Computed values

Within r2SCAN, Pd$_{12}$Cu$_{3}$Sn (No. 123) is found to have an energy above the convex hull of 27 meV atom⁻¹, a cohesive energy of 4.16 eV per atom, a Fermi-level density of states of 1.05 per eV per atom, an unenhanced Sommerfeld coefficient γ of 39.5 mJ/(mol K²), a theoretical density of 11.27 g cm⁻³ and a formation energy E$_{f}$ calculated with spin–orbit coupling (SOC) of -0.153 eV per atom.